First-principles data

monoclinic MnNi2Pd8 (No. 12) | r2SCAN meta-GGA | resistivity times mean free path along worst axis 15.4 ×10⁻¹⁶ Ω m² | spin polarisation of current 63 %